Calculated properties

| compound | space group | functional | result |
|---|---|---|---|
| Ce₂Co₅B₂ | P6₃/mmc | r²SCAN | formation energy -0.3 eV per atom |
| C₁₂H₁₀F₃N₃O | P1̄ | r²SCAN+rVV10 | field gradient Vzz (O) -14.1 ×10²¹ V/m²; field gradient's asymmetry (O) 0.36; quadrupole coupling size (O) 8.71 MHz; highest NQR line (O) 2.55 MHz |
| SrLa₂Mn₆Ge₆ | I4/mmm | r²SCAN | quadrupole coupling size (La) 2.31 MHz; highest NQR line (La) 0.496 MHz |
| Sc₄CuAuC₂ | P6̄m2 | r²SCAN | net spin moment (with spin-orbit coupling) 0.92 μB per formula unit |